Calculated properties

Within r2SCAN+rVV10 with HSE06 band edges, a Cu2CdSiS4(010)/HfS2(0001) heterostructure is found to have a valence band lineup (Cu2CdSiS4 measured from HfS2) of 0.82 eV and a conduction band lineup (Cu2CdSiS4 measured from HfS2) of 1.33 eV.
Hg2CdTe3 (space group Cc, No. 9) was studied in HSE06+SOC, where its smallest principal electron effective mass equals 0.028 m₀, its conduction-band effective mass along the heaviest axis equals 0.031 m₀, its electron effective mass for density of states calculations equals 0.024 m₀ and its CB effective density of states at 300 K equals 9.2e+16 cm⁻³.
InSnBi (space group Pnma, No. 62) (ε_biax = +1.5% in the (010) plane) was studied in PBEsol, where its near-Fermi-level density of states (DOS, window half-width ≈ 0.4 eV) equals 0.508 states/eV per atom.
Within r2SCAN shifted to the HSE06 gap+SOC, CsHI (space group Immm) is found to have a long-wavelength limit of the optical refractive index n∞ of 1.66, a high-frequency dielectric constant of 2.76, an index of refraction n for 589 nm light of 1.70, a birefringence in the long-wavelength limit of 0.034, a birefringence at a wavelength of 589 nm of 0.035 and an Abbe number of 26.
Within r2SCAN+rVV10, rucklidgeite (PbBi2Te4) (T/K = 300) is found to have a frequency below which phonons contribute 50% of κL in 100 nm grains of 32 cm⁻¹ and a frequency below which phonons contribute 90% of κL in 100 nm grains of 90 cm⁻¹.
ordered Sr0.5Ca0.5S3 (space group C2, No. 5) was studied in r2SCAN+SOC, where its electrical conductivity per relaxation time σ/τ of the undoped material at 600 K equals 1.5e-05 ×10¹⁸ per Ω m s and its electrical conductivity per relaxation time σ/τ of the undoped material at 900 K equals 0.0020 ×10¹⁸ per Ω m s.
Within r²SCAN, La3Au2Zn4 (space group C2/m, No. 12) is found to have a volume-specific absorption cross-section σ_abs/V of a small sphere in H₂O (400–700 nm) of 29 μm²/μm³ and a volume-specific absorption cross-section σ_abs/V of a small sphere in H₂O (700–1350 nm) of 4.3 μm²/μm³.
Within r2SCAN+SOC, Rh8Zn5B4 (space group Cmmm, No. 65) (remark: The undoped crystal's own electrons and holes change the coefficient by 10 μV/K or more up to 10²¹ per cm³ at 300 K, up to 10²¹ at 600 K and up to 10²¹ at 900 K, and the second set's often at heavier doping and lower temperature too. Those values hang on the overlap, and on giving electrons and holes the same relaxation time. r2SCAN can close a real gap) is found to have a S_undoped(300 K) with DOS scattering of 2 μV/K, a S_undoped(600 K) with DOS scattering of 6 μV/K and a S_undoped(900 K) with DOS scattering of 5 μV/K.